At the r2SCAN+U level, RbNp(SO4)2 (P2_1/c) shows a distance between the nearest sulfur and oxygen atoms of 1.47 angstrom, a distance between the nearest neptunium and oxygen atoms of 2.45 angstrom and a distance between the nearest rubidium and oxygen atoms of 3.03 angstrom.
According to r2SCAN+rVV10, SnBiP (C2/m) has a smallest phosphorus–phosphorus separation d_min of 2.17 angstrom, a distance between the nearest tin and phosphorus atoms of 2.73 angstrom and a smallest bismuth–bismuth separation d_min of 3.22 angstrom.
At the r2SCAN level, Ti2FeRu3Rh2B2 (P2/m) shows a distance between the nearest ruthenium and boron atoms of 2.13 angstrom, a distance between the nearest rhodium and boron atoms of 2.16 angstrom, a distance between the nearest titanium and boron atoms of 2.48 angstrom, a distance between the nearest iron and rhodium atoms of 2.54 angstrom and a distance between the nearest iron and ruthenium atoms of 2.54 angstrom.
According to r2SCAN, Rb3Li2CuF9 (P-3m1) has a distance between the nearest copper and fluorine atoms of 1.85 angstrom, a distance between the nearest lithium and fluorine atoms of 1.85 angstrom and a distance between the nearest rubidium and fluorine atoms of 2.91 angstrom.
At the r2SCAN+rVV10 level, Li3Pa3Se8 (R-3m) shows a distance between the nearest lithium and selenium atoms of 2.60 angstrom and a distance between the nearest protactinium and selenium atoms of 2.80 angstrom.
According to r2SCAN, NaCa3SbO6 (R-3c) has a distance between the nearest antimony and oxygen atoms of 1.99 angstrom, a distance between the nearest calcium and oxygen atoms of 2.35 angstrom and a distance between the nearest sodium and oxygen atoms of 2.35 angstrom.
According to r2SCAN, ScHfCoRu (F-43m) has a distance between the nearest hafnium and cobalt atoms of 2.76 angstrom, a distance between the nearest scandium and cobalt atoms of 2.76 angstrom and a distance between the nearest scandium and ruthenium atoms of 2.76 angstrom.
At the r2SCAN level, Sc6SbTe2 (Pnma) shows a distance between the nearest scandium and tellurium atoms of 2.87 angstrom and a distance between the nearest scandium and antimony atoms of 2.90 angstrom.